First-principles data

## tetragonal BaMoO4(001)/tetragonal AlInAs2(001) [zincblende (100)] junction
r2SCAN+rVV10 results
work of separation: 0.757 J/m2
shortest nearest-neighbour distance across the interface: 2.39 Å
interface dipole: -1.05 eV

## Fm-3m Cu(100) on I4/mmm BaO2(001)
r2SCAN+rVV10 results
shortest nearest-neighbour distance across the interface: 1.94 Å
interface dipole: 0.575 eV

## NaTl2GaF6 (sodium thallium gallium fluoride) [Fm-3m]
DFT (r2SCAN) results
average atomic basin volume of sodium from Bader analysis: 7.9 Å3
average atomic basin volume of thallium from Bader analysis: 25.9 Å3
average atomic basin volume of gallium from Bader analysis: 6.4 Å3
average atomic basin volume of fluorine from Bader analysis: 13.7 Å3

## TiSnTaSe6 (titanium tin tantalum selenide) [P3m1]
hybrid DFT (HSE06) results
DOS near EF (about ±0.2 eV): 0.264 states/eV per atom

## Ta3AlC2 (tantalum aluminum carbide) [P63/mmc], uniaxially strained by +1.5% along [1-100], zero transverse strain
DFT (r2SCAN) results
remark: without LO-TO splitting
top zone-centre optical mode: 686 cm^-1

## intermetallic Zr3CoAl3Sn2 [P-62m]
DFT (r2SCAN) results
volume-specific absorption cross-section σ_abs/V of a small sphere in H₂O (400–700 nm): 11 μm²/μm³
volume-specific absorption cross-section σ_abs/V of a small sphere in H₂O (700–1350 nm): 3.7 μm²/μm³

## ZnSiO3 [R3c]
DFT (LDA) results
electron effective mass m*: 0.34 m0

## amorphous Fe74Zr13Si7Co6
DFT (r2SCAN) results
remark: a learned potential made the glass; some cells are partly ordered
specific heat capacity in the harmonic approximation at 100 K: 0.235 J/(g K)
specific heat capacity in the harmonic approximation at 150 K: 0.315 J/(g K)
specific heat capacity in the harmonic approximation at 200 K: 0.356 J/(g K)
specific heat capacity in the harmonic approximation at 250 K: 0.378 J/(g K)
specific heat capacity in the harmonic approximation at 300 K: 0.391 J/(g K)
specific heat capacity in the harmonic approximation at 400 K: 0.405 J/(g K)

## C17H16N2 [P-1], oxygen incorporated on the nitrogen sublattice, 2i site at (0.17, 0.87, 0.19)
r2SCAN+rVV10 with HSE06 band edges results
no. of unpaired e⁻ (charge +1): 0.00
no. of unpaired e⁻ (charge 0): 1
no. of unpaired e⁻ (charge -1): 0.00

## La3PdGe3 [Imm2]
DFT (r2SCAN) results
shear modulus μ: 28.1 GPa
Young's modulus E: 74.3 GPa
Poisson's ratio (μ): 0.32
theoretical density: 6.88 g cm⁻³
bulk modulus −V(∂P/∂V): 70.3 GPa
elastic anisotropy index Aᵁ: 1.1

## Ba3MoO6 (barium molybdenum oxide) [Fm-3m]
r2SCAN with the gap of HSE06, with independent particles results
highest principal refractive index n_max (450 nm): 2.26

## ZrNI [R-3m]
r2SCAN+rVV10 results
1D u_rms(Zr) at 298 K: 0.069 Å
1D u_rms(N) at 298 K: 0.077 Å
1D u_rms(I) at 298 K: 0.087 Å

## fluorite neptunium(IV) oxide(110) slab, 7.5 Å thick film
PBEsol+U results
maximum atom-resolved spin moment: 3.096 μ_B

## C6H12Cl6N8O2P6 [P-1]
DFT (r2SCAN) results
r²SCAN bandgap excluding SOC: 4.51 eV

## Li3NbO4 [I-43m]
Boltzmann equation in r2SCAN results
average phonon broadening relative to mode frequency at 300 K from the BTE with the r2SCAN functional: 3.78 %

## Ba5CrN5 (barium chromium nitride) [C2/m]
r2SCAN+rVV10 results
√⟨u_a²⟩ of N at 298 K: 0.103 Å
root mean square displacement (RMSD) of N along the crystallographic b axis at 298 K: 0.111 Å
rms displacement of N along c at 298 K: 0.118 Å

## intermetallic TaAu6Ag [C2/m]
DFT (r2SCAN) results
ΔEf: -0.03 eV/atom

## intermetallic Zr2TiRh [P4/mmm]
MACE-MPA-0 (machine-learned potential) results
remark: without LO-TO splitting
top zone-centre optical mode: 208 cm^-1

## BaLaIrO6 (barium lanthanum iridium oxide) [P312]
DFT (r2SCAN) results
number of electrons in occupied 5p states per Ba atom: 5.9
occupied Ba 5p band centre relative to EF: -11.19 eV
number of electrons in occupied 5d states per La atom: 1.1
occupied La 5d band centre relative to EF: -3.25 eV
number of electrons in occupied 4f states per La atom: 0.3
occupied La 4f band centre relative to EF: -1.98 eV

## defect chalcopyrite cadmium thioaluminate [I-4], electrons in the conduction band
r2SCAN with spin–orbit coupling results
(S²σ/τ)_max at T = 900 K subject to abs(S) ≥ 100 μV/K: 11 ×10¹⁰ W/(m K² s)

## Ba2ScO3Br [P4/nmm]
DFT (r2SCAN) results
bulk modulus −V(∂P/∂V): 46.6 GPa

## CrPd2O6 (chromium palladium oxide), neutral oxygen vacancy (next to 1 Cr and 2 Pd) in a sheet, 27-atom host supercell
HSEsol results
remark: doubtful: the run may have ended in a false, metastable or unconverged electronic or spin state
electron affinity: 7.18 eV

## intermetallic La2Pd4Sn3 [Cmce]
DFT (r2SCAN) results
volume-specific absorption cross-section σ_abs/V of a small sphere in H₂O (400–700 nm): 19 μm²/μm³
volume-specific absorption cross-section σ_abs/V of a small sphere in H₂O (700–1350 nm): 5.5 μm²/μm³

## intermetallic Nb2Rh(100) slab [I4/mcm], 12.4 Å thick film
SCAN+rVV10 results
WF: 3.96 eV